Simulation summary

DFT-PBEsol predicts that CGePb2 in I-42d, #122 has a cell volume V of 386.4 Å³, a number of formula units Z of 4 and a volume per atom of 24.15 Å³. DFT-r2SCAN predicts that CuLaY2 in P4/mmm, #123 has a volume of the conventional unit cell (4 atoms) of 112.6 Å³ and a volume per atom of 28.16 Å³.